First-principles data

formula  symmetry  system  method  remark  result
YCu2Ge2  I4/mmm  neutral Ge vacancy, Ge-rich  r²SCAN  -  E_form 1.83 eV
tetragonal AlInP2 (100) [zincblende (110)] on a c-BN (110) substrate  -  -  r2SCAN+rVV10 with HSE06 band edges  -  band offset VBM(film) − VBM(substrate) 1.76 eV; band offset CBM(film) − CBM(substrate) -1.84 eV
ZrSr2O4  Pbam  native Zr interstitial  HSE06  further charges may be stable  trap level E_t − E_v (3+/2+) 3.11 eV; trap depth E_c − E_t (3+/2+) 2.00 eV; trap level E_t − E_v (2+/+) 3.91 eV; trap depth E_c − E_t (2+/+) 1.20 eV
W8Cr3Fe3N16  P-3m1  gap: HSE06, wavelength: 248, period: 100, width: 30, height: 150  Meep, on r2SCAN  -  WGP extinction ratio at 248 nm 41.1 dB; transmittance of the wire-grid polariser at a wavelength of 248 nm 41 %
Sn2Rh3Ba  P6/mmm  -2% isotropic strain within the (11-20) plane  r²SCAN  -  cell volume per atom 20.7 Å³/atom
Cu2Ba2SbO6  C2/m  -  r²SCAN  -  m(Cu) 0.33 μB
TiSc2CaO6  R3  H at an interstitial site  r2SCAN with HSE06 band edges  -  zero-phonon line energy E_ZPL for capture of a hole by the defect with charge 0 4.10 eV; Franck–Condon relaxation energy on hole trapping by the 0 charge state 1.04 eV; mean phonon energy E_ph for capture of a hole by the 0 charge state 72 meV; Huang–Rhys factor S (lower bound, hole capture, q = 0) 14.6; classical energy barrier for hole capture by multiphonon emission at charge 0 2.24 eV; peak photon energy emitted if hole capture by the 0 charge state is radiative 3.06 eV
NbCs3Se3Te  R3m  -  PBEsol  -  static dielectric constant ε_0 8.8
Bi2Sr3F  Pnma  -  r2SCAN+rVV10  -  Sr-4d N(E_F) per eV per Sr atom 0.11; Bi-6s N(E_F) per eV per Bi atom 0.005; Bi-6p N(E_F) per eV per Bi atom 0.44; F-2p N(E_F) per eV per F atom 0.003
CdLiPS4  I-4  -  r²SCAN  -  EFG V_zz (P) 0.25 ×10²¹ V/m²; η of the EFG at P 0.00; EFG V_zz (S) 18.5 ×10²¹ V/m²; η of the EFG at S 0.43; magnitude of e²qQ/h at the S site 31.0 MHz; highest S NQR frequency 16.0 MHz
C22H28F2O9  C2  -  HSE06  -  computed bandgap 5.00 eV
NbNiB2  Pnma  -  r²SCAN  -  ε_2 at 3 eV excluding the intraband (Drude) term 15; ε_2 at 5 eV excluding the intraband (Drude) term 12
Mg3PdAu2Ga3  P-62m  -  r²SCAN  -  shear modulus 34.5 GPa; modulus of elasticity 91.8 GPa; Poisson ratio 0.33; ρ 8.43 g/cc; bulk modulus (K) 83.9 GPa; Ranganathan–Ostoja-Starzewski anisotropy index 0.95
Ru3Hf5  P4/mmm  -  r²SCAN  -  formation energy -0.60 eV atom⁻¹
AgC12N2H8Cl  C2  -  r2SCAN+rVV10  -  11 component of the elastic stiffness tensor in Voigt notation 37.5 GPa; 12 component of the elastic stiffness tensor in Voigt notation 10.2 GPa; 13 component of the elastic stiffness tensor in Voigt notation 12.4 GPa; 22 component of the elastic stiffness tensor in Voigt notation 34.4 GPa; 23 component of the elastic stiffness tensor in Voigt notation 16.4 GPa; 33 component of the elastic stiffness tensor in Voigt notation 22.8 GPa
FeMg2BiO6  R3  -  r2SCAN+U  -  cell volume per atom 11.1 Å³/atom
27R-SiC  -  -  r2SCAN + spin-orbit coupling  -  spin splitting of the valence band 0.00 meV; conduction-band spin splitting 0.00 meV
K3Cr(O2)4  I-42m  -  r2SCAN + spin-orbit coupling  -  spin contribution to the magnetization 0.07 T
LiMn(PO4)F  P-1  -  r2SCAN+U shifted to the HSE06 gap  -  long-wavelength refractive index 1.75; ε_∞ 3.05; index of refraction at 589 nm 1.79; long-wavelength birefringence 0.200; birefringence Δn at 589 nm 0.241; Abbe number (ν_d) 23
LaYAg2Bi4  P4mm  -  r2SCAN+rVV10  -  ε_2 at 3 eV excluding the intraband (Drude) term 17; ε_2 at 5 eV excluding the intraband (Drude) term 6.7
tetragonal LiIO3  -  -  r²SCAN  -  rms displacement of Li along c at 298 K 0.123 Å; rms vibrational amplitude of lithium in a direction perpendicular to c at 298 K 0.161 Å; rms displacement of I along c at 298 K 0.120 Å; rms vibrational amplitude of iodine in a direction perpendicular to c at 298 K 0.119 Å; rms displacement of O along c at 298 K 0.159 Å; rms vibrational amplitude of oxygen in a direction perpendicular to c at 298 K 0.162 Å
GdZnAlGe2  P3m1  (10-12) surface  PBEsol  -  specific surface energy 0.97 J m⁻²
ScYO2Se  P21/m  Se-site F, under the most favorable growth conditions for the defect  r2SCAN with HSE06 band edges  -  defect formation energy at mid-gap 0.79 eV
AuNaI6  P-1  -  PET-OMAD-S (machine-learned potential)  -  formation energy -0.52 eV atom⁻¹
SnSr3OS4  Pca21  NSP calculation  r²SCAN  -  formation energy -2.00 eV atom⁻¹
Li2AlF5  Cmcm  -  r²SCAN  -  average QTAIM atomic volume of Li 3.1 Å^3; average QTAIM atomic volume of Al 3.0 Å^3; average QTAIM atomic volume of F 15.3 Å^3
K2NiF4-type MnRb2F4  -  -  r2SCAN+U  -  formation energy -3.01 eV atom⁻¹
Ni3Cu2Ga2  C2/m  -  r²SCAN  -  unscreened free-electron (Drude) plasma energy 5.84 eV; lowest of the three principal unscreened plasma energies 4.96 eV; position of the lowest plasmon resonance 16.42 eV; Q_LSP (−ε′/ε″) at 633 nm 0.54; α_s (opaque sample) 34 %; light transmittance τ_v of a 10 nm layer 30 %
ZrO2  P21/c  Ru migration by the interstitial mechanism, monoclinic, charge +4, unpaired electrons: 2  HSE06  -  ΔE_m ([1 0 1] direction) 2.85 eV
Zr3SnO8  P-43m  electrons  HSE06 + spin-orbit coupling  -  (S²σ/τ)_max at T = 300 K 17 ×10¹⁰ W/(m K² s); (S²σ/τ)_max at T = 600 K 41 ×10¹⁰ W/(m K² s); (S²σ/τ)_max at T = 900 K 47 ×10¹⁰ W/(m K² s)
Nd5Ni2Bi  I4/mcm  -  r²SCAN  -  formation energy -0.43 eV atom⁻¹
Y12Co6Cu  Im-3  -  r²SCAN  -  formation energy -0.04 eV atom⁻¹